Simulation summary

crystal, symmetry, case, method, largest spin moment on one atom [μB], energy relative to the unstrained cell [meV/atom], "mean in-plane stress, positive in tension [GPa]"
CoPtF6, R-3, +0.8% (10-10) biaxial strain, HSE, 2.742, 0.404, 0.618